Calculated properties

crystal; functional; remark; result
face-centered cubic Au(111)/orthorhombic SnWO4(100) junction, lattice match 2; r2SCAN+rVV10; this method failed a lab check: work of separation; work of separation 0.583 J m-2
monoclinic HfO2(11-1)/monoclinic La2SiO5(010) junction; r2SCAN+rVV10; -; "work of separation 1.11 J m-2; minimum distance across the interface d_min 2.09 Å; interface dipole (ID) 1.42 eV"
α-Ga(111)/monoclinic As2Se3(010) junction; r2SCAN+rVV10; this method failed a lab check: work of separation; work of separation 0.65 J m-2
C2/m Ta2Te3(20-1) on P63/mmc Ru(0001); r2SCAN+rVV10; -; "work of separation 1.59 J m-2; minimum distance across the interface d_min 2.57 Å; interfacial contact potential -0.264 eV"
Fm-3m LaS(100) on Pnma CuSbS2(001); r2SCAN+rVV10; this method failed a lab check: work of separation; work of separation 1.71 J m-2
hexagonal Si3N4(11-20)/TiO2(110) (P4_2/mnm) junction; r2SCAN+rVV10; -; "work of separation 2.17 J m-2; minimum distance across the interface d_min 1.65 Å; interface dipole (ID) 1.51 eV"
monoclinic CoGe(001)/cubic HfB12(100) junction; r2SCAN+rVV10; -; "work of separation 4.00 J m-2; minimum distance across the interface d_min 1.89 Å"
cubic PbS(100)/tetragonal Cu2CdGeSe4(001) junction; r2SCAN+rVV10; -; "work of separation 0.57 J m-2; minimum distance across the interface d_min 2.29 Å; interface dipole (ID) -0.93 eV"
trigonal NiTe2(0001)/trigonal BaMg2P2(0001) junction; r2SCAN+rVV10; this method failed a lab check: work of separation; work of separation 0.59 J m-2
face-centered cubic Au(100)/rhombohedral Ba2NF(10-14) junction; r2SCAN+rVV10; this method failed a lab check: work of separation; work of separation 1.31 J m-2
α-V3S(110)/β-BeO2H2(001) junction; r2SCAN+rVV10; this method failed a lab check: work of separation; work of separation 0.74 J m-2
Ni(001) on Y2O3(110) (bixbyite structure); r2SCAN+rVV10; this method failed a lab check: a work of adhesion's change between two substrates; "work of separation 1.66 J m-2; metal–substrate work of adhesion Wa (not exceeding 2σ_metal) 1.66 J m-2; equilibrium contact angle 115 degrees"
cubic GaAs(110)/tetragonal AlInAs2(100) [zincblende (110)] junction, lattice match 3; r2SCAN+rVV10; -; "work of separation 1.01 J m-2; closest atomic contact across the interface 2.46 Å; interfacial dipole step Δ_dip 0.03 eV"
cubic ScN(100)/hexagonal AlN(10-10) junction; r2SCAN+rVV10; -; "work of separation 1.81 J m-2; minimum distance across the interface d_min 1.98 Å; interface dipole (ID) -0.704 eV"
hexagonal MoTe2(0001)/orthorhombic Cu2ZnSiS4(010) junction; r2SCAN+rVV10; -; "work of separation 0.37 J m-2; minimum distance across the interface d_min 2.78 Å; interface dipole (ID) -0.54 eV"
I4/mmm Ba2SnO4(001) on P4/nmm CaHBr(001); r2SCAN+rVV10; -; "work of separation 0.248 J m-2; minimum distance across the interface d_min 3.32 Å; interface dipole (ID) -0.211 eV"
Fm-3m K2PdCl6(100) on Fm-3m LaP(100); r2SCAN+rVV10; -; "work of separation 0.433 J m-2; minimum distance across the interface d_min 2.42 Å; interface dipole (ID) 0.809 eV"
hexagonal Zn(0001)/monoclinic AlGa3N4(010) [wurtzite (11-20)] junction; r2SCAN+rVV10; this method failed a lab check: work of separation; work of separation 1.15 J m-2
rhombohedral AlF3(10-14)/cubic SrTiO3(110) junction; r2SCAN+rVV10; -; "work of separation 1.76 J m-2; minimum distance across the interface d_min 1.81 Å; interface dipole (ID) 3.88 eV"
Fm-3m Ar(100) on Pnma Sr2Ge(001); r2SCAN+rVV10; -; "work of separation 0.0961 J m-2; minimum distance across the interface d_min 3.44 Å; interface dipole (ID) -0.460 eV"
Fm-3m PbSe(110) on P42/mnm GeO2(110), fit 2; r2SCAN+rVV10; -; "work of separation 0.876 J m-2; minimum distance across the interface d_min 2.34 Å; interface dipole (ID) -1.42 eV"
B2 NdHg(111)/tetragonal CoPt(101) junction; r2SCAN+rVV10; -; "work of separation 2.91 J m-2; minimum distance across the interface d_min 2.45 Å; interfacial contact potential -2.49 eV"
Fm-3m Au(100) on P42/ncm AuBr(001); r2SCAN+rVV10; this method failed a lab check: work of separation; work of separation 0.465 J m-2
fcc Cu(100)/cubic KMgF3(100) junction; r2SCAN+rVV10; this method failed a lab check: work of separation; work of separation 0.508 J m-2